formula & space group & theory & result \\
\hline
orthorhombic Pb$_{3}$SnO$_{8}$ & Immm & r2SCAN & free path beyond which half of the heat is carried at 300 K by the Boltzmann equation in r2SCAN 39.3 nm; share of the heat-carrying phonons' scattering that is by four-phonon collisions at 300 K by the Boltzmann equation in r2SCAN 8.3 % \\
trigonal Ge$_{3}$Si$_{2}$O(PO$_{4}$)$_{6}$ & P-31c & r2SCAN & free path beyond which half of the heat is carried at 300 K by the Boltzmann equation in r2SCAN 16.5 nm; mean lattice thermal conductivity with one isotope of each element at 300 K by the Boltzmann equation in r2SCAN 2.47 W/(m K); share of the heat-carrying phonons' scattering that is by four-phonon collisions at 300 K by the Boltzmann equation in r2SCAN 21.8 % \\
Cu2HgSnSeS3 & Cm & r2SCAN & free path beyond which half of the heat is carried at 300 K by the Boltzmann equation in r2SCAN 81.9 nm; share of the heat-carrying phonons' scattering that is by four-phonon collisions at 300 K by the Boltzmann equation in r2SCAN 26.2 % \\
rhombohedral CuGeAsSe & R3m & r2SCAN+rVV10 & free path beyond which half of the heat is carried at 300 K by the Boltzmann equation in r2SCAN 125.9 nm; share of the heat-carrying phonons' scattering that is by four-phonon collisions at 300 K by the Boltzmann equation in r2SCAN 14.0 % \\
ikunolite (Bi$_{4}$S$_{3}$) & - & r2SCAN+rVV10 & free path beyond which half of the heat is carried at 300 K by the Boltzmann equation in r2SCAN 13.7 nm; share of the heat-carrying phonons' scattering that is by four-phonon collisions at 300 K by the Boltzmann equation in r2SCAN 14.0 % \\